DFT results

Q: What does r2SCAN with HSE06 band edges give for fluorine at the tellurium position in KCu$_{3}$Te$_{2}$ (potassium copper telluride) (C2/m) (site 4i at 0.48 0 0.75, in the growth that favours it most)?
A: The formation energy with Fermi level in mid gap is 1.22 eV.

Task: estimate the r2SCAN+rVV10 with HSE06 band edges result for Ni on Zn's site in Cu2ZnGeTe4 (I-4) (in the growth that favours it most).
Answer: formation energy with Fermi level in mid gap 0.41 eV

Q: What does r2SCAN with HSE06 band edges give for arsenic at the silicon position in Ti$_{2}$Pt$_{2}$SnSi (titanium platinum tin silicide) (Pm) (site 1b at 0.62 0.5 0.37, in the growth that favours it most) (remark: further charges may be stable)?
A: The formation energy with Fermi level in mid gap is 0.03 eV.

Task: estimate the r2SCAN+rVV10 with HSE06 band edges result for a vacancy on the potassium sublattice in AgK$_{5}$O$_{2}$S (P4/mmm) (site 1a at 0 0 0, in the growth that favours it most) (remark: further charges may be stable).
Answer: formation energy with Fermi level in mid gap 0.95 eV